crystal  symmetry  system  method  remark  result
MgVO3  P-1  ion: Cu, by: interstitial, directions: 1  a learned potential (on structures that it relaxed and DFT didn't)  -  MLFF-predicted migration energy E_m of Cu_i along the easiest route 1.74 eV
Ba4N2F  R-3m, no. 166  -  r2SCAN+rVV10  -  barium 5d density of states at the Fermi energy per eV per barium atom 0.44; nitrogen 2p density of states at the Fermi energy per eV per nitrogen atom 0.080; fluorine 2p density of states at the Fermi energy per eV per fluorine atom 0.003
Sc2OSe2  C2/m, no. 12  -  HSE06  -  calculated minimum direct energy gap 2.48 eV; bandgap calculated with spin–orbit coupling (SOC) 1.90 eV; mass per unit volume 4.32 g/cc; formation energy with respect to competing phases 43 meV/atom
Ca2BiRhO6  P21/c  -  r2SCAN  -  shear modulus G 65.1 GPa; Young's modulus E 170 GPa; Poisson ratio 0.31; mass per unit volume 6.49 g/cc; B 147 GPa; universal elastic anisotropy index 0.32
Ga2Cr4O9  P-3c1  -  HSE06  -  size of the largest magnetic moment inside any chromium atomic sphere 2.46 Bohr magnetons
CuBiSCl2  Cmcm, no. 63  conduction-band electrons  HSE06+SOC  -  thermopower at 600 K for a doping level of 1e+18 cm⁻³ -610 μV/K; thermopower at 600 K for a doping level of 1e+19 cm⁻³ -412 μV/K; thermopower at 600 K for a doping level of 1e+20 cm⁻³ -221 μV/K; thermopower at 600 K for a doping level of 1e+21 cm⁻³ -64 μV/K
Al3NiZr2(11-20)  R-3m, no. 166  -  r2SCAN  -  surface energy 1.97 J m⁻²
AlGa4Ba2  P21/m, no. 11  -  r2SCAN  -  principal component of the electric field gradient at the aluminum site -1.09 ×10²¹ V/m²; Al-site field-gradient asymmetry parameter 0.18; Al NQCC (absolute value) 3.86 MHz; Al NQR frequency ν_NQR (highest line) 1.15 MHz
Mo5V2Ti  I4/mmm, no. 139  -  r2SCAN  -  elastic stiffness constant C11 387 GPa; elastic stiffness constant C12 159 GPa; elastic stiffness constant C13 159 GPa; elastic stiffness constant C33 384 GPa; elastic stiffness constant C44 47.0 GPa; elastic stiffness constant C66 49.6 GPa
LaYPt2  Amm2  +1.6% biaxial strain in the (001) plane  HSE06  -  near-Fermi-level density of states (DOS, window half-width ≈ 0.2 eV) 0.546 states/eV per atom; ⟨v_F⟩ 5.497 10⁵ m/s; ΔE vs. the undeformed cell 4.811 meV/atom; mean biaxial stress (tension positive) 1.985 GPa
CrO2F2  P21/c, no. 14  -  r2SCAN+rVV10  -  electron effective mass m* 7.80 m_0
Fm-3m BaS (100)/R-3 Y6WO12 (11-20) stack  -  -  r2SCAN+rVV10 with HSE06 band edges  -  valence band offset E_v(BaS) − E_v(Y6WO12) 1.02 eV; conduction band offset E_c(BaS) − E_c(Y6WO12) -0.327 eV
NiDyB4  I4/mmm, no. 139  -  r2SCAN  metallic, and in good metals electrons carry most of the heat  K/G 1.33; longitudinal speed of sound 7.37 km/s; transverse speed of sound 4.51 km/s; v_m 4.98 km/s; Debye temp. 690 K; κ_min 2.0 W/m-K
Sr4BiSbO  I4mm  (110) surface, ending in half a plane of Sr over Sr2BiSbO  r2SCAN+rVV10  -  energy separation of unfilled surface states below the conduction-band bottom 0.14 eV; isotropic surface stress f (tensile positive) 0.3 N/m
PtP2O7  P21/c, no. 14  -  r2SCAN  -  Bader volume averaged over Pt sites 12.2 Å³; Bader volume averaged over P sites 2.8 Å³; Bader volume averaged over O sites 14.5 Å³
Cr3Ba5O12F  P63, no. 173  -  r2SCAN+U  -  ΔH_f -2.79 eV atom⁻¹
AgPd2Sr  R-3m, no. 166  -  r2SCAN  -  ΔH_f -0.50 eV atom⁻¹
GeNb3Te6  Pnma, no. 62  -  r2SCAN+rVV10  -  ΔH_f -0.55 eV atom⁻¹
Co2ZrMg  Fm-3m, no. 225  +3% (110) biaxial strain  r2SCAN  -  volume 14.9 Å3/atom
U3Si2C2  I4/mmm, no. 139  -  r2SCAN  -  mean atoms-in-molecules (AIM) charge on U 1.50 e; mean atoms-in-molecules (AIM) charge on Si -0.18 e; mean atoms-in-molecules (AIM) charge on C -2.07 e
Co4Fe3Si  P4/mmm, no. 123  -  MS-PBEl  -  magnetic moment per atom 1.91 μB per atom
HgZnGeS4  I-4  -  r2SCAN  -  electron occupation of the 5d subshell per mercury atom 9.9; band center ε_5d − E_VBM of occupied Hg states -6.34 eV; electron occupation of the 3d subshell per zinc atom 10; band center ε_3d − E_VBM of occupied Zn states -6.32 eV; electron occupation of the 4s subshell per germanium atom 1.2; band center ε_4s − E_VBM of occupied Ge states -10.32 eV
MgYBa2Sb3(10-15)  P63/mmc, no. 194  -  r2SCAN  -  workfunction 3.37 eV
H6O2ZrF6  C2/c, no. 15  -  r2SCAN+rVV10  -  single-axis rms displacement u_rms (Zr, 0 K) 0.036 Å; single-axis rms displacement u_rms (O, 0 K) 0.071 Å; single-axis rms displacement u_rms (H, 0 K) 0.131 Å; single-axis rms displacement u_rms (F, 0 K) 0.067 Å
GaY6Se5  C2/m, no. 12  -  r2SCAN  -  calculated energy gap 0.00 eV
GeSi7O16  P3121  -  r2SCAN  -  rms displacement of Ge along c at 298 K 0.075 Å; 298 K rms displacement ⟨u_⊥c²⟩^(1/2) of germanium atoms 0.079 Å; rms displacement of Si along c at 298 K 0.073 Å; 298 K rms displacement ⟨u_⊥c²⟩^(1/2) of silicon atoms 0.077 Å; rms displacement of O along c at 298 K 0.104 Å; 298 K rms displacement ⟨u_⊥c²⟩^(1/2) of oxygen atoms 0.107 Å
MnPdS2  R-3m  (11-20) surface, 4.7 Å film  HSE06  doubtful: it includes the strain energy of another functional's geometry  surface energy 0.34 J m⁻²
NpPbNaCl6  P-31c, no. 163  -  r2SCAN+rVV10  -  energy above the hull (EAH) 86 meV/atom; energy of cohesion 3.90 eV atom⁻¹; mass per unit volume 4.27 g/cc; spin-orbit-corrected formation energy per atom -1.922 eV atom⁻¹
Cs4RuO4  C2/m  -  PBEsol  -  bulk modulus B_0 26 GPa
Cr3Ta3C2N4  P3m1, no. 156  -  HSE06  -  magnetic moment per atom 0.62 μB per atom
Mg6AuGa  I4/mmm  -  r2SCAN  -  Re ε_r at 633 nm wavelength -30; imaginary permittivity ε″ at 633 nm 16
Mg4TeSe2S  P-4m2  -  r2SCAN+rVV10  -  valence-band hole effective mass within the ab plane 0.49 m_0